CaAlSiH (P3m1), holes by r²SCAN with spin–orbit coupling (remark: The undoped crystal's own electrons and holes change the coefficient by 10 μV/K or more up to 10¹⁸ per cm³ at 600 K and up to 10¹⁹ at 900 K, and the second set's often at heavier doping and lower temperature too. Those values, of which some even have their sign reversed, hang on the gap, and on giving electrons and holes the same relaxation time. r2SCAN usually makes a gap too narrow. HSE06 gives these bands a gap of 0.89 eV) -> (S²σ/τ)_max at T = 300 K 5.4 ×10¹⁰ W/(m K² s), (S²σ/τ)_max at T = 600 K 21 ×10¹⁰ W/(m K² s), (S²σ/τ)_max at T = 900 K 47 ×10¹⁰ W/(m K² s)
bismuth tin selenide (Bi2Sn2Se5) (P-3m1), hole transport by r²SCAN with spin–orbit coupling (remark: The undoped crystal's own electrons and holes change the coefficient by 10 μV/K or more up to 10¹⁹ per cm³ at 300 K, up to 10²⁰ at 600 K and up to 10²⁰ at 900 K, and the second set's often at heavier doping and lower temperature too. Those values hang on the gap, and on giving electrons and holes the same relaxation time. r2SCAN usually makes a gap too narrow. HSE06 gives these bands a gap of 0.14 eV) -> (S²σ/τ)_max at T = 300 K 32 ×10¹⁰ W/(m K² s), (S²σ/τ)_max at T = 600 K 57 ×10¹⁰ W/(m K² s), (S²σ/τ)_max at T = 900 K 59 ×10¹⁰ W/(m K² s)
KBa4Sb3O (I4/mcm), hole transport by r²SCAN with spin–orbit coupling (remark: The undoped crystal's own electrons and holes change the coefficient by 10 μV/K or more up to 10¹⁸ per cm³ at 900 K, and the second set's often at heavier doping and lower temperature too. Those values hang on the gap, and on giving electrons and holes the same relaxation time. r2SCAN usually makes a gap too narrow. HSE06 gives these bands a gap of 1.59 eV) -> (S²σ/τ)_max at T = 300 K 12 ×10¹⁰ W/(m K² s), (S²σ/τ)_max at T = 600 K 13 ×10¹⁰ W/(m K² s), (S²σ/τ)_max at T = 900 K 13 ×10¹⁰ W/(m K² s)
YCuSnSe2S (Cmcm), hole transport by r²SCAN with spin–orbit coupling -> maximum S²σ/τ at 300 K for abs(S) ≥ 100 μV/K 12 ×10¹⁰ W/(m K² s)